1. ZrN in P63/mmc: PBEsol unit cell volume (8 atoms) 94.32 Å³
2. In₃Al₂PSb₄ in Cm, #8: PET-OMat-S+D3(BJ) (machine-learned potential) cell volume 603.1 Å³, number of formula units Z 2, volume per atom 30.16 Å³
3. HfPt₄Zn₂Ga in P4/mmm, #123: r²SCAN unit cell volume 123.1 Å³, number of formula units Z 1
4. IrSbS in Pca2₁, #29: PET-OMAD-S (machine-learned potential) cell volume V (Z = 4) 219.0 Å³
5. NaFeO2 in P41212: r2SCAN+U volume of the conventional unit cell 222.4 Å³, number of atoms in the cell 16
6. ZnTe: PET-OMat-S (machine-learned potential) unit cell volume (8 atoms) 236.3 Å³, volume per atom 29.54 Å³
7. LiYF4 in R-3m: PBE unit cell volume (hexagonal axes) 238.0 Å³, number of atoms in the cell 18
8. RbZnScS₃ in Cmcm, #63: r2SCAN+rVV10 cell volume V (Z = 4) 556.3 Å³